Calculated properties

Within r²SCAN, Al1 B1 O8 V2 in P212121 (NM calculation) is found to have a D_calc of 2.28 g cm⁻³ and a cohesive energy of 6.12 eV per atom.

H4 Ni1 Rb2 in I4/mmm was studied in r²SCAN, where its D_calc equals 2.80 g cm⁻³, its E_hull (compound itself excluded from the hull) equals 4 meV per atom and its cohesive energy equals 2.45 eV per atom.

Within r2SCAN, of the electrons alone, at long wavelengths, Cs1 O8 P2 Ta1 in C2/m is found to have an index of refraction (n) of 1.669 and a birefringence of 0.089.

Within r²SCAN, Rh5CdZnIn37 in P4 is found to have a D_calc of 7.76 g cm⁻³, an E_hull (compound itself excluded from the hull) of 22 meV per atom, a cohesive energy of 2.85 eV per atom and a D(E_F) of 0.43 per eV per atom.

BiScO4 in Cmmm (start: r²SCAN) was studied in GW (G₀W₀@r2SCAN), where its calculated energy gap equals 1.92 eV.

When H2 O2 Zn1 (orthorhombic, P212121) is measured, the formation enthalpy is -644 kJ/mol. H2 O2 Zn1 in Pna21 was studied in r2SCAN+rVV10, where its heat of formation equals -1.28 eV per atom.

ordered Sn0.6Ge0.3Si0.1 in R3m ((0001) in-plane biaxial strain of +1.6%, no out-of-plane cell relaxation) was studied in PBE+SOC, where its calculated energy gap equals 0.00 eV.

Within HSE06@PBE, F6 Rb2 Si1 in Fm-3m is found to have a calculated energy gap of 9.59 eV.

Within GGA-PBEsol, ordered Ge0.5Si0.5O2 in Cmmm is found to have a static dielectric constant of 12.2.

Ga1 Li1 O4 Ti1 in Imma was studied in r²SCAN, where its V/N equals 9.9 Å³/atom.

Within SevenNet-l3i5+D3(BJ) (machine-learned potential), Al1 Ga2 S6 Sc1 in R3 is found to have a lowest zone-center optical phonon frequency (negative if imaginary) of 83.55 cm⁻¹.

Mo1 Ni1 P1 in P-62m was studied in GGA-PBE, where its mean density of states in a window of roughly ±0.4 eV centred on E_F equals 0.682 states/eV per atom.